DFT (PBEsol) run on Pt4GeSi (space group P4mm) finished: volume of the conventional unit cell = 91.40 Å³, number of formula units Z = 1
PET-OMat-S (machine-learned potential) run on KRuO3 (space group Pm-3m) finished: conventional cell volume (5 atoms) = 59.94 Å³
PET-OMat-S (machine-learned potential) run on ZrMo2Mn (space group F-43m) finished: volume of the unit cell = 252.6 Å³, number of formula units Z = 4
r²SCAN+U run on Tl3FeF6 (space group P2_1/c) finished: volume of the unit cell (Z = 2) = 361.6 Å³, volume per atom = 18.08 Å³